Simulation summary

crystal; space group; system; theory; remark; result
digallium pentatelluride (Ga2Te5); I4/m, #87; As(Te) center, 8h site at (0.19, 0.33, 0); r2SCAN+rVV10 with HSE06 band edges; -; "(0/-1) charge transition level above the VBM 0.01 eV; (0/-1) charge transition level below the CBM 1.50 eV"
Al2Si2O7; C2/c; Si on Al's site; r2SCAN with HSE06 band edges; -; "(+1/0) charge transition level above the VBM 6.25 eV; (+1/0) charge transition level below the CBM 0.94 eV; (0/-1) charge transition level above the VBM 6.38 eV; (0/-1) charge transition level below the CBM 0.81 eV; (-1/-2) charge transition level above the VBM 6.42 eV; (-1/-2) charge transition level below the CBM 0.77 eV"
Cu2InAlTe4; I-42m, #121; Cu(In) center; HSE; -; "(-1/-2) charge transition level above the VBM 0.59 eV; (-1/-2) charge transition level below the CBM 0.61 eV"
CaCuAs; P63/mmc; Se on As's site; r2SCAN with HSE06 band edges; -; "(+1/0) charge transition level above the VBM 0.49 eV; (+1/0) charge transition level below the CBM 0.02 eV"
Mg2CdZnSe4; I-42m, #121; Li(Cd) center; r2SCAN+rVV10 with HSE06 band edges; further charges may be stable; "(0/-1) charge transition level above the VBM 0.62 eV; (0/-1) charge transition level below the CBM 2.10 eV"
Mg2TeSe; P3m1, #156; H(i) center; HSE; -; "(+1/-1) charge transition level above the VBM 1.43 eV; (+1/-1) charge transition level below the CBM 1.23 eV"
SrCaMgSbAs; Cmc2_1, #36; v(Sb) center; r2SCAN+rVV10 with HSE06 band edges; -; "(+2/+1) charge transition level above the VBM 0.45 eV; (+2/+1) charge transition level below the CBM 1.11 eV; (+1/0) charge transition level above the VBM 1.42 eV; (+1/0) charge transition level below the CBM 0.14 eV"
chalcopyrite BeSiN2; I-42d; interstitial Be; r2SCAN with HSE06 band edges; further charges may be stable; "(+2/+1) charge transition level above the VBM 4.75 eV; (+2/+1) charge transition level below the CBM 0.11 eV"